Calculated properties

| formula | space group | method | remark | result |
|---|---|---|---|---|
| yttrium indium nitride YIn3N4 | Cmmm | MACE-MPA-0 (machine-learned potential) | - | cell volume 215.7 Å³; number of atoms in the cell 16 |
| intermetallic Y2CoRh | Amm2 | DFT (r2SCAN) | - | cell volume V (8 atoms) 169.9 Å³ |
| WTaCAl | R3m | DFT (PBE) | - | conventional cell volume (hexagonal axes, Z = 3) 171.0 Å³ |
| barium cobalt platinum phosphide BaCoPtP2 | I-4m2 | vdW-DF2 | - | unit cell volume 217.3 Å³; number of formula units Z 2 |
| NaLiS | P213 | DFT (r2SCAN) | - | unit cell volume (12 atoms) 245.5 Å³ |
| loellingite FeAs2 | - | DFT (r2SCAN) | - | volume of the unit cell 90.00 Å³; number of formula units Z 2 |
| Sr2BC3N3 | Cm | DFT (PBEsol) | - | volume of the conventional unit cell (18 atoms) 293.0 Å³ |
| Ba4RuO5 | Immm | DFT (r2SCAN) | - | unit cell volume (20 atoms) 381.0 Å³ |
| cerium ytterbium oxide CeYb4O5 | I4/m | DFT (r2SCAN) | - | volume of the conventional unit cell 281.4 Å³; number of formula units Z 2; volume per atom 14.07 Å³ |
| ordered Mg0.4Cd0.6S | R3m | r2SCAN+rVV10 | - | unit cell volume (hexagonal axes) 719.4 Å³; number of atoms in the cell 30 |
| In2CTe | R3m | PET-MAD-S 1.6 (machine-learned potential) | - | conventional cell volume (hexagonal axes, Z = 3) 297.9 Å³ |
| intermetallic VCuSn2 | P4/mmm | DFT (PBEsol) | not the ground state; doubtful | volume of the conventional unit cell 69.14 Å³; number of atoms in the cell 4 |
| PaKGeO5 | C2/c | DFT (r2SCAN) | - | volume of the unit cell (32 atoms) 520.6 Å³ |
| cadmium lead oxide CdPbO2 | P4mm | MACE-MPA-0+D3(BJ) (machine-learned potential) | - | unit cell volume 71.47 Å³; number of atoms in the cell 4 |
| Cu5Cl4Br | I4/mmm | PET-OMat-S (machine-learned potential) | - | volume of the unit cell (20 atoms) 346.2 Å³ |
| intermetallic Sc3IrIn2Al3 | P-62m | DFT (r2SCAN) | - | unit-cell volume 175.4 Å³; number of formula units Z 1 |
| ordered Ta0.6Nb0.4Ru | P4/mmm | DFT (PBEsol) | - | conventional cell volume (10 atoms) 155.2 Å³ |
| calcium cobalt rhodium boride CaCo2RhB2 | Cmmm | DFT (r2SCAN) | - | unit-cell volume (Z = 2) 136.7 Å³ |
| intermetallic Y5Tl3 | P6_3/mcm | DFT (r2SCAN) | - | conventional cell volume (16 atoms) 468.8 Å³ |
| Hf3P2S3 | P-62m | MACE-MPA-0 (machine-learned potential) | - | cell volume (Z = 1) 151.6 Å³ |
| intermetallic NiAl3 | R-3m | DFT (r2SCAN) | - | unit cell volume (hexagonal axes, 12 atoms) 168.8 Å³ |
| Bi4O4IBr3 | Pm | DFT (r2SCAN) | - | cell volume 281.4 Å³; number of formula units Z 1 |
| CuMgMn3O8 | C2/m | r2SCAN+U | - | unit-cell volume (Z = 2) 281.6 Å³; volume per atom 10.83 Å³ |
| Cs5Pb2F9 | R32 | DFT (r2SCAN) | - | cell volume (hexagonal axes, 48 atoms) 1262 Å³; volume per atom 26.30 Å³ |